DFT results

Task: estimate the GFN1-xTB (tight binding) result for wurtzite InN (P63mc).
Answer: relative total energy (R3m phase taken as zero) 5.81 meV/atom